* GdFeO3 in Pnma: r²SCAN+U net magnetic moment 0.00 μB/atom; vs measured: saturation moment per atom 0.0098 μB (orthoferrite, in a saturating field, weak ferromagnetic moment of canted antiferromagnet)
* Sr2Pt4As2P in I-4m2: r²SCAN mean interband ε2 from 800 to 2500 nm 23
* LaZnSi in P6̄m2, no. 187: GAM density of states within about 0.2 eV of the Fermi level 0.856 states/eV per atom, mean Fermi velocity 2.956 10⁵ m/s
* CaCu₆Ge₂ in P4/mmm, no. 123: r²SCAN states at the Fermi level 0.28 per eV per atom